| crystal | symmetry | theory | bulk elastic modulus [GPa] | observed |
|---|---|---|---|---|
| NaMnVO$_{4}$ | Pnma | r²SCAN+U+rVV10 | 91 | - |
| BaMgF4 | Cmc21 | revPBE, Reuss's bound, as under hydrostatic pressure | 49 | bulk modulus 60.65 GPa (orthorhombic, 293 K, adiabatic, Hill average of measured single-crystal constants, ultrasonic pulse) |
| Fe$_{2}$OsTe$_{6}$ | P$\bar{3}$1m | r²SCAN | 106 | - |
| CaZrPt$_{2}$As$_{2}$ | P6$_{3}$/mmc | r²SCAN | 109 | - |